With DFT-HSE06, we obtain for Pd6Si in No. 123 a conventional cell volume (7 atoms) of 105.3 Å³ and a volume per atom of 15.05 Å³.